{"compound": "tetragonal SrMg3SiN4", "space_group": "#88", "system": "Sr monovacancy", "method": "r2SCAN with HSE06 band edges", "remark": "further charges may be stable", "(-2/-1) double acceptor level above the valence band [eV]": 0.96, "(-2/-1) double acceptor level below the conduction band [eV]": 2.80}
{"compound": "Ag2BeSnS4", "space_group": "I-4", "system": "N on S's site", "method": "DFT-HSE06", "acceptor ionization energy (-1/0) [eV]": 0.58, "(-1/0) acceptor level below the conduction band [eV]": 1.50}
{"compound": "orthorhombic SrVO2(SeO3)F", "space_group": "#61", "system": "O-on-F antisite defect", "method": "DFT-HSE06", "(-1/+1) transition level above the valence band [eV]": 2.09, "(-1/+1) transition level below the conduction band [eV]": 2.39}
{"compound": "tetragonal HfSiO4", "space_group": "#141", "system": "Al substituting for Si", "method": "DFT-HSE06", "(0/+1) donor level above the valence band [eV]": 0.19, "donor ionization energy (0/+1) [eV]": 7.05, "acceptor ionization energy (-1/0) [eV]": 0.64, "(-1/0) acceptor level below the conduction band [eV]": 6.60}
{"compound": "orthorhombic BaSi6ON8", "space_group": "#44", "system": "F substituting for O", "method": "r2SCAN with HSE06 band edges", "remark": "further charges may be stable", "(-1/+1) transition level above the valence band [eV]": 3.47, "(-1/+1) transition level below the conduction band [eV]": 2.15}
{"compound": "InGaS3", "space_group": "Cmc21", "system": "Tb on In's site", "method": "DFT-HSE06", "remark": "4f levels left out", "(0/+2) transition level above the valence band [eV]": 0.20, "(0/+2) transition level below the conduction band [eV]": 2.57}
{"compound": "rock-salt AlN", "system": "Ni substituting for Al", "method": "r2SCAN with HSE06 band edges", "(0/+1) donor level above the valence band [eV]": 1.33, "donor ionization energy (0/+1) [eV]": 4.73, "acceptor ionization energy (-1/0) [eV]": 1.54, "(-1/0) acceptor level below the conduction band [eV]": 4.52, "(-2/-1) double acceptor level above the valence band [eV]": 4.60, "(-2/-1) double acceptor level below the conduction band [eV]": 1.45}
{"compound": "orthorhombic KCaF3", "space_group": "#62", "system": "F monovacancy, direct coordinates 0.47 0.25 0.58, Wyckoff symbol 4c", "method": "r2SCAN with HSE06 band edges", "(0/+1) donor level above the valence band [eV]": 6.85, "donor ionization energy (0/+1) [eV]": 2.12, "acceptor ionization energy (-1/0) [eV]": 8.43, "(-1/0) acceptor level below the conduction band [eV]": 0.53}